DFT results

Sr2CrRuO6 (Cmc21)
functional: PBE+U
ΔH$_f$: -2.39 eV atom⁻¹

potassium metavanadate (KVO$_3$) (P4mm, tetragonal)
functional: r2SCAN+rVV10
ΔH$_f$: -2.50 eV atom⁻¹
experiment: KVO3 (orthorhombic, Pbcm): formation enthalpy = -1170 kJ/mol

Re$_2$TiSc (Fm-3m, cubic)
functional: PBE
ΔH$_f$: -0.06 eV atom⁻¹

NiAgCu2 (P4/mmm)
functional: MACE-MPA-0 (machine-learned potential)
ΔH$_f$: 0.14 eV atom⁻¹

HfTaC$_2$ (P4/mmm, tetragonal)
functional: LDA
ΔH$_f$: -0.87 eV atom⁻¹

L12 PbPt$_3$
functional: r2SCAN
ΔH$_f$: -0.12 eV atom⁻¹

FeCoCsO$_4$ (P222$_1$, orthorhombic)
functional: r2SCAN+U
ΔH$_f$: -1.37 eV atom⁻¹

NaThPb4 (P4/mmm)
functional: r2SCAN+rVV10
ΔH$_f$: -0.30 eV atom⁻¹

C$_3$Si$_5$ (P-4m2, tetragonal)
functional: PBEsol
ΔH$_f$: 0.03 eV atom⁻¹

CaFe2O4-type Co$_2$CaO$_4$
functional: r2SCAN+U
ΔH$_f$: -1.84 eV atom⁻¹

Ga$_2$InN$_2$Sb (Imm2, orthorhombic)
functional: PBEsol
ΔH$_f$: -0.15 eV atom⁻¹

Pd$_2$TlSe$_3$ (P-3m1, trigonal)
functional: r2SCAN
ΔH$_f$: -0.46 eV atom⁻¹